Calculated properties

Formula & Space group & Functional & Result \\
\hline
HfPN3 & Amm2 & r2SCAN & cell volume (10 atoms) 141.4 Å³; volume per atom 14.14 Å³ \\
hexagonal TiC (titanium(IV) carbide) & P6_3mc, hexagonal & r2SCAN & cell volume 133.7 Å³; number of formula units Z 6 \\
trigonal LiLaPt2Ge2 & P-3m1, trigonal & r2SCAN & unit cell volume 111.5 Å³; number of atoms in the cell 6 \\
Ag2SnCl6 & R-3 & r2SCAN+D3(BJ) & volume of the conventional unit cell (hexagonal axes) 648.0 Å³; number of formula units Z 3 \\
VBr2 & P-3m1 & BEEF-vdW & unit-cell volume 84.41 Å³; number of formula units Z 1 \\
orthorhombic Cs2RbCrOF5 & Fmm2, orthorhombic & r2SCAN+U & cell volume V 764.0 Å³; number of formula units Z 4 \\
SnSi4C3Ge2 & P3m1 & rVV10 & conventional cell volume 153.7 Å³; number of formula units Z 1 \\
cubic PtS2 (platinum disulphide) & Fd-3m, cubic & PET-OMAD-S (machine-learned potential) & cell volume 986.1 Å³; number of atoms in the cell 48 \\
Ti8Fe3CoIn4 & P1 & r2SCAN & unit cell volume 265.2 Å³; number of atoms in the cell 16 \\
orthorhombic Ta6VC7 & Immm, orthorhombic & PET-OMAD-S (machine-learned potential) & unit cell volume 298.8 Å³; number of formula units Z 2 \\
TaB & Cmcm & MACE-MPA-0 (machine-learned potential) & conventional cell volume 90.75 Å³; number of atoms in the cell 8 \\
Li3AlMo2O6(AsO4)2 & P-1 & r2SCAN & cell volume V (22 atoms) 245.1 Å³ \\
tetragonal AgAlTe2 (silver aluminum ditelluride) & I-42d, tetragonal & PBEsol & volume of the unit cell (Z = 4) 478.5 Å³; volume per atom 29.90 Å³ \\
tetragonal Ag6O2ClI & P4/mmm, tetragonal & PBE & unit cell volume 193.3 Å³; number of formula units Z 1 \\
SrB2S4 & Cccm & PBEsol & volume of the conventional unit cell 530.2 Å³; number of formula units Z 4; volume per atom 18.94 Å³ \\
ScPb2BiO6 & Fm-3m & LDA & conventional cell volume (40 atoms) 549.7 Å³ \\
Cu2ZrAs2 & P-3m1 & LDA & unit-cell volume (5 atoms) 81.92 Å³; volume per atom 16.38 Å³ \\
monoclinic TaNb3Ni2Si4 & Cm, monoclinic & r2SCAN & volume of the conventional unit cell (20 atoms) 281.6 Å³ \\
trigonal Mn2Ga2Si & P-3m1, trigonal & r2SCAN+rVV10 & volume of the unit cell 71.60 Å³; number of atoms in the cell 5 \\
orthorhombic Pb2ScSbO6 (lead scandium antimonate) & Amm2, orthorhombic & PBEsol & unit cell volume 269.2 Å³; number of atoms in the cell 20 \\
tetragonal NaLi2AgHfS4 & P-42m, tetragonal & r2SCAN+D3(BJ) & conventional cell volume (9 atoms) 214.1 Å³ \\
orthorhombic Rb2CuAlAs2 & Ibam, orthorhombic & r2SCAN+rVV10 & unit cell volume 597.4 Å³; number of atoms in the cell 24 \\
cubic CeS (cerium monosulfide) & Fm-3m, cubic & rVV10 & cell volume V (8 atoms) 192.0 Å³ \\
hexagonal HgF (dimercury difluoride) & P6_3mc, hexagonal & r2SCAN+D3(BJ) & cell volume (4 atoms) 68.55 Å³ \\